tetragonal Bi4GeHg2Si [#82] by PET-OMAD-S (machine-learned potential) (remark: without LO-TO splitting) => highest optical phonon frequency at Γ 272 1/cm
trigonal As2Mg2Sr [#164] by r2SCAN+rVV10 => heat capacity per unit mass at constant volume and 298 K 0.406 kJ/(kg K)
Fm-3m Pt(100) on I41/amd YSi2(001), fit 2 by r2SCAN+rVV10 => W_sep 5.23 J/m2, minimum interfacial distance 2.29 Å, work function of Pt minus that of YSi2 1.30 eV
Pd6In2B [P4/mmm] by r2SCAN => electron occupation of the 2p subshell per boron atom 2.3, occupied B 2p band centre relative to EF -5.59 eV
rhombohedral Mg4SeTe3 [#160] by HSE06 => electronic contribution to the dielectric constant 4.79, optical refractive index 2.19, birefringence δ 0.002, sub-gap reflectivity R 0.139, electronic polarizability αe 33.5 Å³ per formula unit
orthorhombic C4VZr3 [#65] by PBEsol => volume per atom 11.7 A^3/atom
orthorhombic SiP [Cmc21], holes by r2SCAN+SOC => absolute Seebeck coefficient S(T = 300 K) at doping level N = 1e+18 cm⁻³ 543 μV/K, absolute Seebeck coefficient S(T = 300 K) at doping level N = 1e+19 cm⁻³ 346 μV/K, absolute Seebeck coefficient S(T = 300 K) at doping level N = 1e+20 cm⁻³ 162 μV/K
hexagonal Zn(0001) on a trigonal BaMg2As2(0001) substrate by r2SCAN+rVV10 => minimum interfacial distance 2.63 Å, interface dipole 0.913 eV
monoclinic Ag2GaS3 [#9] by r2SCAN => maximum phonon frequency 349 1/cm, DOS-weighted average phonon frequency ωav 179 1/cm, TD derived from the average phonon frequency 343 K, widest gap in the phonon density of states 42 1/cm, zero-point energy (ZPE) 33.3 meV per atom, heat capacity per unit mass at constant volume and 298 K 0.362 kJ/(kg K)
ScAgSn2 [P4/mmm] by r2SCAN => EFG tensor eigenvalue Vzz for Sn 18.3 ×10²¹ V/m², EFG asymmetry parameter η at the Sn site 0.53
monoclinic Ag2BaBi2 [#11] by r2SCAN+rVV10 => average interband dielectric loss factor ε″ over the 800–2500 nm band 16
rhombohedral AsCdGaS [#160], valence-band holes by HSE06+SOC => absolute Seebeck coefficient S(T = 600 K) at doping level N = 1e+18 cm⁻³ 509 μV/K, absolute Seebeck coefficient S(T = 600 K) at doping level N = 1e+19 cm⁻³ 319 μV/K, absolute Seebeck coefficient S(T = 600 K) at doping level N = 1e+20 cm⁻³ 169 μV/K, absolute Seebeck coefficient S(T = 600 K) at doping level N = 1e+21 cm⁻³ 64 μV/K